When Nb6FeRh (Pm-3) is calculated with r2SCAN meta-GGA, the energy above hull is 21 meV/atom, the cohesive energy is 6.24 eV/atom, the states at Fermi level is 0.88 per eV per atom, the unenhanced Sommerfeld coefficient is 16.56 mJ/(mol K²) and the density is 8.82 g/cm³.

We ran r2SCAN meta-GGA on Zn8Mg3Sc (R3m, no. 160) and found that its energy above hull is 16 meV/atom, its cohesive energy is 1.96 eV/atom, its states at Fermi level is 0.34 per eV per atom, its unenhanced Sommerfeld coefficient is 9.6 mJ/(mol K²) and its density is 5.48 g/cm³.

We ran a learned potential, harmonic, on a structure that the potential relaxed and DFT didn't on IrZr23N12 (Pmm2, no. 25) and found that its ratio of the lowest phonon gap's upper edge to its lower (1 if there is no gap) by a learned potential is 1.32, its zero-point energy by a learned potential is 53.8 meV per atom and its vibrational entropy at 298 K by a learned potential is 842 J/(mol K).

We ran r²SCAN+U on Fe(SeO4)F (P-1) and found that its vibrational entropy (50 K) is 10.5 J/(mol K), its vibrational entropy (100 K) is 36.4 J/(mol K), its vibrational entropy (200 K) is 92.4 J/(mol K), its vibrational entropy (298 K) is 138.6 J/(mol K), its vibrational entropy (600 K) is 240.8 J/(mol K) and its vibrational entropy (1000 K) is 324.8 J/(mol K).

We ran r2SCAN meta-GGA on Zn4Cu7Pt (P-1, no. 2) and found that its energy above hull is 52 meV/atom, its cohesive energy is 3.37 eV/atom, its states at Fermi level is 0.30 per eV per atom, its unenhanced Sommerfeld coefficient is 8.5 mJ/(mol K²), its density is 9.99 g/cm³ and its formation energy with spin-orbit coupling is -0.129 eV/atom.

When the (110) facet of Ga5CuCo4 (P4/mmm, no. 123) (4.0 Å film) is calculated with PBEsol+DMFT, the electronic heat capacity coefficient γ is 106.6 mJ/(mol K²).

We ran r²SCAN+rVV10 on VSbSe3 (Pnma, no. 62) and found that its isochoric heat capacity (50 K) is 42.0 J/(mol K), its isochoric heat capacity (100 K) is 83.5 J/(mol K), its isochoric heat capacity (200 K) is 111.0 J/(mol K), its isochoric heat capacity (298 K) is 118.0 J/(mol K), its isochoric heat capacity (600 K) is 123.0 J/(mol K) and its isochoric heat capacity (1000 K) is 124.0 J/(mol K).

When Zn4AgPt3Ca2 (P-4m2, no. 115) is calculated with r2SCAN meta-GGA, the energy above hull is 47 meV/atom, the cohesive energy is 3.65 eV/atom, the states at Fermi level is 0.34 per eV per atom, the unenhanced Sommerfeld coefficient is 8.1 mJ/(mol K²), the density is 9.21 g/cm³ and the formation energy with spin-orbit coupling is -0.625 eV/atom.